Calculated properties

According to DFT (r2SCAN), La3Rh2Au4 [C2/m] has a bare Drude plasma energy of 2.98 eV, a minimum unscreened plasma energy over polarizations of 2.58 eV, a lowest-energy plasmon of 10.91 eV, a percentage of solar radiation absorbed by an opaque slab of 46 %, a visible transmittance T_vis at a film thickness of 10 nm of 27 % and an energy width ΔE of the hyperbolic window of 0.00 eV.
According to DFT (r2SCAN), orthorhombic ordered Hf0.75Zr0.25 [Imm2, #44] has a bare Drude plasma energy of 4.05 eV, a lowest-energy plasmon of 9.11 eV, a percentage of solar radiation absorbed by an opaque slab of 41 %, a visible transmittance T_vis at a film thickness of 10 nm of 16 %, an energy width ΔE of the hyperbolic window of 0.00 eV and an average interband ε₂ between 800 and 2500 nm of 33.
According to r2SCAN+rVV10, monoclinic AuBa2GaN [P21/m, #11] has a bare Drude plasma energy of 2.67 eV, a minimum unscreened plasma energy over polarizations of 1.26 eV, a lowest-energy plasmon of 9.04 eV, a percentage of solar radiation absorbed by an opaque slab of 59 %, a visible transmittance T_vis at a film thickness of 10 nm of 56 % and an energy width ΔE of the hyperbolic window of 0.00 eV.
At the DFT (r2SCAN) level, tetragonal Ag2GaMg [P4/mmm, #123] shows a bare Drude plasma energy of 8.45 eV, a minimum unscreened plasma energy over polarizations of 8.16 eV, a lowest-energy plasmon of 10.19 eV, a −ε′/ε″ (633 nm) of 2.0, a percentage of solar radiation absorbed by an opaque slab of 18 % and a visible transmittance T_vis at a film thickness of 10 nm of 34 %.